Simulation summary

| compound | space group | theory | result |
|---|---|---|---|
| MgCu2Zn4 | I4/mmm | DFT-PBEsol | unit cell volume 196.5 Å³; number of formula units Z 2 |
| orthorhombic MgZn2O3 | #71 | MACE-MPA-0 (machine-learned potential) | unit cell volume 131.6 Å³; number of formula units Z 2; volume per atom 10.97 Å³ |
| rhombohedral Sr3NiRhO6 | #167 | r²SCAN+U | unit cell volume (hexagonal axes, Z = 6) 881.1 Å³ |
| trigonal Ta2TiSi3C6 | #156 | TM | unit cell volume 143.4 Å³; number of atoms in the cell 12 |
| Ta3N5 | Imm2 | DFT-PBEsol | unit cell volume 181.9 Å³; number of atoms in the cell 16; volume per atom 11.37 Å³ |
| orthorhombic SbAuF6 | #71 | DFT-PBEsol | unit cell volume (16 atoms) 320.1 Å³ |
| tetragonal Nb2Cu | #140 | DFT-PBEsol | unit cell volume (12 atoms) 187.8 Å³; volume per atom 15.65 Å³ |
| CsMgAlCl6 | F-43m | r²SCAN+rVV10 | unit cell volume 925.6 Å³; number of atoms in the cell 36; volume per atom 25.71 Å³ |